Compound  Symmetry  System  Functional  Remark  Result
beta-MgSO4  -  Li_Mg center  DD-RSH-CAM  further charges may be stable  transition level above valence band (0/-1) 2.74 eV; transition level below conduction band (0/-1) 8.10 eV
TiNbGa2  Amm2  -  DFT (r2SCAN)  -  absorption of a small sphere in water (400 to 700 nm) 14 μm²/μm³; absorption of a small sphere in water (700 to 1350 nm) 5.3 μm²/μm³
mercury cadmium telluride HgCd3Te4  P-4m2  Tm_Hg center, in the growth that favours it most  r²SCAN+rVV10 with HSE06 band edges  -  formation energy with Fermi level at valence band top (charge +1) 0.34 eV; formation energy with Fermi level at valence band top (charge 0) 1.44 eV
Zr28Ti8In8Pb5SnC20Bi6Te  Cm  -  DFT (r2SCAN)  -  formation energy -0.75 eV per atom
indium vanadium oxide InVO4  Pnc2  -  DFT (r2SCAN)  -  theoretical band gap 2.57 eV
HfTiB3  Cmcm  -  DFT (r2SCAN)  -  resistivity times mean free path along worst axis 24.3 ×10⁻¹⁶ Ω m²
B1 ScSe  -  at 600 K  DFT (r2SCAN)  -  cubic forces at classical thermal displacements percent of harmonic 28; four phonon percent of heat carrying phonons scattering 30; tunnelling percent of conductivity 7
ZrAg2TeO6  R-3  -  r²SCAN+rVV10  -  bulk modulus 183 GPa
La2ScTiO6  P21/c  -  r²SCAN+U  -  bulk over shear modulus 2.96; longitudinal sound speed 6.40 km/s; transverse sound speed 3.09 km/s; mean sound speed 3.47 km/s; Debye temperature 440 K; minimum lattice thermal conductivity 1.3 W/(m K)
Zn2MgTeO6  C2/c  -  DFT (r2SCAN)  -  rms displacement along one axis at 0 K (Mg) 0.053 Å; rms displacement along one axis at 0 K (Zn) 0.043 Å; rms displacement along one axis at 0 K (Te) 0.030 Å; rms displacement along one axis at 0 K (O) 0.056 Å
Rb2CuMnCl5  Cmc21  -  r²SCAN+U+rVV10  -  field gradient Vzz (Cu) 7.46 ×10²¹ V/m²; field gradient's asymmetry (Cu) 0.28; quadrupole coupling size (Cu) 39.7 MHz; highest NQR line (Cu) 20.1 MHz; field gradient Vzz (Mn) -2.73 ×10²¹ V/m²; field gradient's asymmetry (Mn) 0.86
In2CuAsS2 (100) surface  I-4m2  8.1 Å film  MACE-MPA-0+D3(BJ) (machine-learned potential)  -  surface energy 0.61 J/m²